DFT results

tetragonal Ag3In2Sn in P4/mmm by r2SCAN meta-GGA -> unit cell volume (Z = 1) 125.4 Å³, volume per atom 20.89 Å³
trigonal ordered Sn0.75Si0.75Ge0.5C in P3m1 by DFT-LDA -> unit cell volume 191.9 Å³, number of atoms in the cell 12
Ca2NdMg4Ge4 in Immm by r2SCAN meta-GGA -> unit cell volume (Z = 2) 492.8 Å³, volume per atom 22.40 Å³
monoclinic PbMnZrO5 in C2/m by r2SCAN+U+rVV10 -> unit cell volume (Z = 12) 1287 Å³
orthorhombic YCoAl2 in Cmcm by AM05 -> unit cell volume (Z = 4) 274.5 Å³
hexagonal SrHgSi in P63/mmc by vdW-DF-cx -> unit cell volume (Z = 2) 153.6 Å³
tetragonal Mg2RuAl in P4mm by r2SCAN meta-GGA -> unit cell volume (4 atoms) 68.32 Å³
rhombohedral LiAsO3 in R3m by r2SCAN+D3(BJ) -> unit cell volume (hexagonal axes, Z = 3) 213.8 Å³, volume per atom 14.26 Å³
monoclinic MnAu6In in C2/m by r2SCAN meta-GGA -> unit cell volume 283.2 Å³, number of formula units Z 2
trigonal Ge2SSeTe2 in P3m1 by rVV10 -> unit cell volume 154.4 Å³, number of formula units Z 1
hexagonal Mg2BeP2 in P63/mmc by HSE06 hybrid DFT -> unit cell volume (Z = 2) 190.9 Å³
ZrO2 in P42/nmc by MACE-MPA-0+D3(BJ) (machine-learned potential) -> unit cell volume (6 atoms) 69.18 Å³
orthorhombic Ag2CdGeSeS3 in Pmn21 by r2SCAN meta-GGA -> unit cell volume 380.6 Å³, number of atoms in the cell 16
Ni2Cu5 in C2/m by EAM (force field) -> unit cell volume 163.7 Å³, number of formula units Z 2
tetragonal SrCa3LaYHf8Cu3Te6 in I4/mmm by r2SCAN meta-GGA -> unit cell volume (Z = 4) 2397 Å³
tetragonal Hg2GeSiAs4 in I-4 by DFT (PBEsol) -> unit cell volume 391.5 Å³, number of formula units Z 2, volume per atom 24.47 Å³